Calculated properties

Sr₂CoAsN (space group P4/mmm)
functional: r2SCAN
interband imaginary permittivity ε″ at 3 eV: 7.0
interband imaginary permittivity ε″ at 5 eV: 6.5

La2In3Si (space group Pmm2)
functional: r2SCAN
interband imaginary permittivity ε″ at 0.5 eV: 20
interband imaginary permittivity ε″ at 0.75 eV: 19
interband imaginary permittivity ε″ at 1 eV: 25
interband imaginary permittivity ε″ at 1.25 eV: 36
interband imaginary permittivity ε″ at 1.5 eV: 28
interband imaginary permittivity ε″ at 2 eV: 15

Mg₃Au₄Al₂ (space group C2/m)
functional: r2SCAN
interband imaginary permittivity ε″ at 3 eV: 10
interband imaginary permittivity ε″ at 5 eV: 3.5

Fe₆CoIr (space group P4/mmm)
functional: r2SCAN
interband imaginary permittivity ε″ at 0.5 eV: 65
interband imaginary permittivity ε″ at 0.75 eV: 48
interband imaginary permittivity ε″ at 1 eV: 35
interband imaginary permittivity ε″ at 1.25 eV: 32
interband imaginary permittivity ε″ at 1.5 eV: 27
interband imaginary permittivity ε″ at 2 eV: 22

HfPd₂Zn₃ (space group P6/mmm)
functional: r2SCAN
interband imaginary permittivity ε″ at 3 eV: 11
interband imaginary permittivity ε″ at 5 eV: 6.6

Ba2PtIn3 (space group Cm)
functional: r2SCAN
interband imaginary permittivity ε″ at 3 eV: 14
interband imaginary permittivity ε″ at 5 eV: 4.8

Bi₃As (space group R3m)
functional: r2SCAN+rVV10
interband imaginary permittivity ε″ at 3 eV: 12
interband imaginary permittivity ε″ at 5 eV: 3.6

AuGa₂Se₄ (space group P-42m)
functional: r2SCAN+rVV10
interband imaginary permittivity ε″ at 0.5 eV: 7.2
interband imaginary permittivity ε″ at 0.75 eV: 3.4
interband imaginary permittivity ε″ at 1 eV: 2.2
interband imaginary permittivity ε″ at 1.25 eV: 2.4
interband imaginary permittivity ε″ at 1.5 eV: 1.6
interband imaginary permittivity ε″ at 2 eV: 2.5

Zr₄InAlN₂ (space group P-6m2)
functional: r2SCAN
interband imaginary permittivity ε″ at 3 eV: 12
interband imaginary permittivity ε″ at 5 eV: 8.2

Ta₁₀Ge₆B (space group P-31m)
functional: r2SCAN
interband imaginary permittivity ε″ at 3 eV: 16
interband imaginary permittivity ε″ at 5 eV: 12

SrMg₉Ga₂ (space group I4₁/amd)
functional: r2SCAN
interband imaginary permittivity ε″ at 0.5 eV: 87
interband imaginary permittivity ε″ at 0.75 eV: 71
interband imaginary permittivity ε″ at 1 eV: 80
interband imaginary permittivity ε″ at 1.25 eV: 59
interband imaginary permittivity ε″ at 1.5 eV: 42
interband imaginary permittivity ε″ at 2 eV: 22

Mn5Si (space group Cmmm)
functional: r2SCAN
interband imaginary permittivity ε″ at 0.5 eV: 51
interband imaginary permittivity ε″ at 0.75 eV: 39
interband imaginary permittivity ε″ at 1 eV: 34
interband imaginary permittivity ε″ at 1.25 eV: 30
interband imaginary permittivity ε″ at 1.5 eV: 24
interband imaginary permittivity ε″ at 2 eV: 20

CaY2S3 (space group Immm)
functional: r2SCAN
interband imaginary permittivity ε″ at 0.5 eV: 12
interband imaginary permittivity ε″ at 0.75 eV: 22
interband imaginary permittivity ε″ at 1 eV: 8.7
interband imaginary permittivity ε″ at 1.25 eV: 3.2
interband imaginary permittivity ε″ at 1.5 eV: 1.7
interband imaginary permittivity ε″ at 2 eV: 0.94

ScMg2Ga (space group P4/mmm)
functional: r2SCAN
interband imaginary permittivity ε″ at 0.5 eV: 54
interband imaginary permittivity ε″ at 0.75 eV: 27
interband imaginary permittivity ε″ at 1 eV: 20
interband imaginary permittivity ε″ at 1.25 eV: 17
interband imaginary permittivity ε″ at 1.5 eV: 17
interband imaginary permittivity ε″ at 2 eV: 18

La₂Ir₂Au (space group Immm)
functional: r2SCAN
interband imaginary permittivity ε″ at 3 eV: 18
interband imaginary permittivity ε″ at 5 eV: 8.6

Hf₂CoZn (space group P4/mmm)
functional: r2SCAN
interband imaginary permittivity ε″ at 0.5 eV: 31
interband imaginary permittivity ε″ at 0.75 eV: 34
interband imaginary permittivity ε″ at 1 eV: 30
interband imaginary permittivity ε″ at 1.25 eV: 22
interband imaginary permittivity ε″ at 1.5 eV: 21
interband imaginary permittivity ε″ at 2 eV: 23

Hf₂FeAg (space group P4/mmm)
functional: r2SCAN
interband imaginary permittivity ε″ at 0.5 eV: 65
interband imaginary permittivity ε″ at 0.75 eV: 48
interband imaginary permittivity ε″ at 1 eV: 28
interband imaginary permittivity ε″ at 1.25 eV: 20
interband imaginary permittivity ε″ at 1.5 eV: 17
interband imaginary permittivity ε″ at 2 eV: 14

Ni5Pd (space group Cmmm)
functional: r2SCAN
interband imaginary permittivity ε″ at 0.5 eV: 51
interband imaginary permittivity ε″ at 0.75 eV: 35
interband imaginary permittivity ε″ at 1 eV: 33
interband imaginary permittivity ε″ at 1.25 eV: 37
interband imaginary permittivity ε″ at 1.5 eV: 30
interband imaginary permittivity ε″ at 2 eV: 21

NbPdZn (space group Cmcm)
functional: r2SCAN
interband imaginary permittivity ε″ at 3 eV: 12
interband imaginary permittivity ε″ at 5 eV: 8.2

Sc2PdGe (space group P21/m)
functional: r2SCAN
interband imaginary permittivity ε″ at 0.5 eV: 32
interband imaginary permittivity ε″ at 0.75 eV: 36
interband imaginary permittivity ε″ at 1 eV: 42
interband imaginary permittivity ε″ at 1.25 eV: 33
interband imaginary permittivity ε″ at 1.5 eV: 27
interband imaginary permittivity ε″ at 2 eV: 19

La6Ag5Ga (space group Immm)
functional: r2SCAN
interband imaginary permittivity ε″ at 0.5 eV: 77
interband imaginary permittivity ε″ at 0.75 eV: 38
interband imaginary permittivity ε″ at 1 eV: 25
interband imaginary permittivity ε″ at 1.25 eV: 24
interband imaginary permittivity ε″ at 1.5 eV: 20
interband imaginary permittivity ε″ at 2 eV: 13

Ti2Rh3Zn2 (space group C2/m)
functional: r2SCAN
interband imaginary permittivity ε″ at 3 eV: 27
interband imaginary permittivity ε″ at 5 eV: 9.9

SrRhZn3 (space group C2/m)
functional: r2SCAN
interband imaginary permittivity ε″ at 3 eV: 6.3
interband imaginary permittivity ε″ at 5 eV: 4.9

Ti₂Ta₃B₆ (space group Cmmm)
functional: r2SCAN
interband imaginary permittivity ε″ at 3 eV: 15
interband imaginary permittivity ε″ at 5 eV: 11